DFT results

r2SCAN+rVV10 gives Cu(111) on Y2O3(110) (bixbyite structure) (remark: this method failed a lab check: a work of adhesion's change between two substrates) an interface separation energy of 1.13 J m-2, a work of adhesion Wad (at most 2γ_metal) of 1.13 J m-2 and a Young contact angle θY of 113 deg. r2SCAN+rVV10 predicts that Pnma LaScO3(001) on Fd-3m Si(100), fit 2 has a work of separation per unit area of 1.37 J m-2, a smallest cross-interface atomic separation of 1.73 angstrom and an interfacial dipole energy of -2.36 eV. r2SCAN+rVV10 predicts that Ru (0001) on a rock salt-type ZrN (001) substrate has an interface separation energy of 3.41 J m-2, a work of adhesion Wad (at most 2γ_metal) of 3.41 J m-2, a Young contact angle θY of 87 deg and an equilibrium interfacial distance d0 of 2.37 angstrom. r2SCAN+rVV10 gives Pm-3m TaIr3(111) on I4/mcm CuAl2(110) a work of separation per unit area of 4.74 J m-2, a smallest cross-interface atomic separation of 2.48 angstrom and a work function difference (TaIr3 minus CuAl2) of 0.859 eV. r2SCAN+rVV10 gives Ge2Sb2Te5 (0001) [P-3m1] on a HfO2 (101) [P42/nmc] substrate a work of separation per unit area of 0.33 J m-2, a smallest cross-interface atomic separation of 3.23 angstrom and an interfacial dipole energy of -0.14 eV. r2SCAN+rVV10 gives Ag (111) [Fm-3m] on a SrMg (111) [Pm-3m] substrate a work of separation per unit area of 1.68 J m-2, a smallest cross-interface atomic separation of 2.72 angstrom and a work function difference (Ag minus SrMg) of 1.44 eV. r2SCAN+rVV10 predicts that AlInN2 (010) [Pmc21] [wurtzite (10-10)] on a HfS2 (0001) [P-3m1] substrate has a work of separation per unit area of 0.55 J m-2, a smallest cross-interface atomic separation of 2.72 angstrom and an interfacial dipole energy of -0.14 eV. r2SCAN+rVV10 predicts that Cu6Sn5 (110) [C2/c] on a MoSi2 (101) [I4/mmm] substrate has a work of separation per unit area of 2.18 J m-2, a smallest cross-interface atomic separation of 2.19 angstrom and a work function difference (Cu6Sn5 minus MoSi2) of -0.61 eV. r2SCAN+rVV10 predicts that Os (0001) on a β-YF3-type YF3 (010) substrate (remark: this method failed a lab check: a work of adhesion's change between two substrates) has an interface separation energy of 0.51 J m-2, a work of adhesion Wad (at most 2γ_metal) of 0.51 J m-2 and a Young contact angle θY of 149 deg. r2SCAN+rVV10 predicts that TiSi2 (111) [Fddd] on an AuZn (100) [Pm-3m] substrate, coincidence cell 2 has a work of separation per unit area of 2.16 J m-2, a smallest cross-interface atomic separation of 2.37 angstrom and a work function difference (TiSi2 minus AuZn) of -0.317 eV. r2SCAN+rVV10 gives In (101) on an ilmenite-type MgTiO3 (10−14) substrate (remark: this method failed a lab check: a work of adhesion's change between two substrates) an interface separation energy of 0.49 J m-2, a work of adhesion Wad (at most 2γ_metal) of 0.49 J m-2 and a Young contact angle θY of 93 deg. r2SCAN+rVV10 gives NaRhO2 (0001) [R-3m] on an AlInP2 (112) [P-4m2] [zincblende (110)] substrate a work of separation per unit area of 0.570 J m-2, a smallest cross-interface atomic separation of 2.77 angstrom and an interfacial dipole energy of -2.69 eV. r2SCAN+rVV10 predicts that Nb (100) [Im-3m] on a HfGeO4 (001) [I41/a] substrate (remark: this method failed a lab check: work of separation) has a work of separation per unit area of 2.07 J m-2. r2SCAN+rVV10 gives C2/c Al2Ge2O7(11-1) on P-62m SrP(10-10) a work of separation per unit area of 1.14 J m-2, a smallest cross-interface atomic separation of 2.39 angstrom and an interfacial dipole energy of 1.59 eV. r2SCAN+rVV10 gives Pd (001) on a monoclinic tungsten trioxide-type WO3 (−101) substrate (remark: this method failed a lab check: a work of adhesion's change between two substrates) an interface separation energy of 0.65 J m-2, a work of adhesion Wad (at most 2γ_metal) of 0.65 J m-2 and a Young contact angle θY of 134 deg. r2SCAN+rVV10 predicts that As2Te3 (100) [C2/m] on a Ba2CaWO6 (101) [I4/m] substrate has a work of separation per unit area of 0.451 J m-2, a smallest cross-interface atomic separation of 2.64 angstrom and an interfacial dipole energy of 1.55 eV. r2SCAN+rVV10 gives I4/mmm Mn2Au(001) on Pnma BaCl2(100) (remark: this method failed a lab check: work of separation) a work of separation per unit area of 0.58 J m-2. r2SCAN+rVV10 gives Nb3Se4 (10-10) [P63/m] on a GaAs (110) [F-43m] substrate (remark: this method failed a lab check: work of separation) a work of separation per unit area of 0.99 J m-2. r2SCAN+rVV10 gives Ra (110) [Im-3m] on a Sr2SnS4 (100) [Ama2] substrate (remark: this method failed a lab check: work of separation) a work of separation per unit area of 1.66 J m-2. r2SCAN+rVV10 predicts that Ti2AlN (0001) [P63/mmc] on a ZrO2 (111) [Fm-3m] substrate (remark: this method failed a lab check: work of separation) has a work of separation per unit area of 2.20 J m-2. r2SCAN+rVV10 predicts that YGa2 (0001) [P6/mmm] on an AlTi4N3 (0001) [P63/mmc] substrate, coincidence cell 2 has a work of separation per unit area of 3.99 J m-2, a smallest cross-interface atomic separation of 2.57 angstrom and a work function difference (YGa2 minus AlTi4N3) of -0.152 eV. r2SCAN+rVV10 predicts that Ta(110) on LaOBr(001) (matlockite structure) (remark: this method failed a lab check: a work of adhesion's change between two substrates) has an interface separation energy of 0.52 J m-2, a work of adhesion Wad (at most 2γ_metal) of 0.52 J m-2 and a Young contact angle θY of 145 deg. r2SCAN+rVV10 predicts that GaSe (0001) [P-6m2] on a La2O3 (0001) [P-3m1] substrate has a work of separation per unit area of 0.422 J m-2, a smallest cross-interface atomic separation of 3.38 angstrom and an interfacial dipole energy of -0.151 eV. r2SCAN+rVV10 gives I4/m Zr5Te4(100) on Fm-3m PbSe(110) (remark: this method failed a lab check: work of separation) a work of separation per unit area of 0.50 J m-2. r2SCAN+rVV10 gives BN (0001) [P63/mmc] on a BeSe (110) [F-43m] substrate a work of separation per unit area of 0.246 J m-2, a smallest cross-interface atomic separation of 3.28 angstrom and an interfacial dipole energy of -0.132 eV. r2SCAN+rVV10 gives CuMnAs (100) [P4/nmm] on a MgCl2 (0001) [P-3m1] substrate (remark: this method failed a lab check: work of separation) a work of separation per unit area of 0.243 J m-2. r2SCAN+rVV10 predicts that Pt (001) on a Sr-terminated orthorhombic perovskite-type SrHfO3 (101) substrate (remark: this method failed a lab check: a work of adhesion's change between two substrates) has an interface separation energy of 1.58 J m-2, a work of adhesion Wad (at most 2γ_metal) of 1.58 J m-2 and a Young contact angle θY of 112 deg. r2SCAN+rVV10 predicts that TbHg (110) [Pm-3m] on a BeP2 (110) [C2/c] substrate (remark: this method failed a lab check: work of separation) has a work of separation per unit area of 1.60 J m-2. r2SCAN+rVV10 gives Cs2S3 (010) [Cmc21] on a ScNbO4 (110) [P2/c] substrate a work of separation per unit area of 0.53 J m-2, a smallest cross-interface atomic separation of 2.61 angstrom and an interfacial dipole energy of -1.54 eV. r2SCAN+rVV10 predicts that HfO2 (210) [Pca21] on a ZnGeN2 (010) [Pna21] substrate has a work of separation per unit area of 1.95 J m-2, a smallest cross-interface atomic separation of 1.81 angstrom and an interfacial dipole energy of -0.484 eV. r2SCAN+rVV10 predicts that PbZrO3 (100) [Pbam] on a Sc2Te3 (001) [Fddd] substrate has a work of separation per unit area of 0.569 J m-2, a smallest cross-interface atomic separation of 1.89 angstrom and an interfacial dipole energy of -1.03 eV. r2SCAN+rVV10 predicts that Ti (0001) [P63/mmc] on a GeSb2Te4 (0001) [R-3m] substrate (remark: this method failed a lab check: work of separation) has a work of separation per unit area of 2.29 J m-2.